Calculated properties

crystal  space group  theory  remark  result
K2NpBr4Cl2  C2/m, #12  r2SCAN+rVV10 shifted to the HSE06 gap  -  n(0) 1.77; high-frequency dielectric constant ε∞ 3.15; real part of the complex refractive index at 589 nm 1.81; birefringence Δn at long wavelengths 0.040; birefringence (λ = 589 nm) 0.046; Abbe coefficient 28
NiPtSi  Pnma, #62  r²SCAN  -  main component Vzz of the EFG tensor at Ni 0.39 ×10²¹ V/m²; Ni-site field-gradient asymmetry parameter 0.92; abs(CQ) for Ni 1.52 MHz; max. NQR freq. (Ni) 0.860 MHz; main component Vzz of the EFG tensor at Si 0.37 ×10²¹ V/m²
F-43m GaP(110) on a F-43m ZnSe(110) substrate  -  HSE  -  valence-band offset (GaP minus ZnSe) 0.39 eV
RbTlCoBr4  P21/m, #11  r2SCAN+U+rVV10  -  density-of-states mass of conduction electrons 6.9 m0; 300 K effective density of conduction-band states NC 4.6e+20 per cm³; energy of the next same-spin conduction band above the lowest conduction band 0.00 eV; effective hole mass 7.7 m0; valence-band density-of-states effective mass 9.5 m0; valence band effective density of states Nv at 300 K 7.4e+20 per cm³
Al3S4  C2/m, #12  r²SCAN  -  mean bond length between the Al site and its 6 nearest neighbours 2.472 Å
SrCu6Si2  P4/mmm  r²SCAN  -  real part of the dielectric function at 633 nm -8.0; ε2 at 633 nm 14
ordered Hg0.75Zn0.25Se  I-42m, #121  r2SCAN+rVV10  -  solar absorptance of an opaque sample 70 %; fraction of daylight transmitted by a 10-nm-thick film 49 %; hyperbolic window width 0.00 eV; mean ε2 over 800–2500 nm (interband only, no Drude term) 3.1
P-3m1 BaMg2Bi2(0001) on a P3221 SiO2(10-11) substrate, coincidence cell 3  -  r2SCAN+rVV10 with HSE06 band edges  -  valence-band offset (BaMg2Bi2 minus SiO2) 4.70 eV; conduction-band offset (BaMg2Bi2 minus SiO2) -2.60 eV
crystalline Nb3WC4 in contact with a-HfO2  -  r2SCAN with HSE06 band edges  a learned potential made the glass; doubtful  Schottky barrier height for holes 3.797 eV
BaCa(O2)2  P-1, #2  r²SCAN  -  high-frequency dielectric constant ε∞ 3.33; ionic permittivity 10.5; refractive index 1.82; optical anisotropy Δn 0.128; reflectivity below the band gap 0.085; electronic part of the polarisability (αel) 9.44 Å³ per formula unit
Al3Au4Zn  P4/mmm  rSCAN  doubtful: it includes the strain energy of another functional's geometry  formation energy from the elements -0.25 eV/atom
La6As2P3Te  C2/m, #12  r2SCAN+rVV10  -  average Bader charge of La 1.67 e; average Bader charge of As -1.70 e; average Bader charge of P -1.77 e; average Bader charge of Te -1.29 e